Computed values

We ran r2SCAN+rVV10 on silver cobalt sulfide (Ag4CoS3) [R-3, No. 148] and found that its density is 7.15 g/cm3, its E_hull (compound itself excluded from the hull) is 145 meV/atom, its atomisation energy per atom is 3.46 eV atom⁻¹ and its density of states at the Fermi level is 0.56 per eV per atom.

As measured, GeAsSe (Pnna) has a density of 5.03 g/cm³ (X-ray density, X-ray diffraction). When GeAsSe [Pnna, No. 52] (without spin polarization) is calculated with r2SCAN+rVV10, the density is 4.88 g/cm3 and the atomisation energy per atom is 3.48 eV atom⁻¹.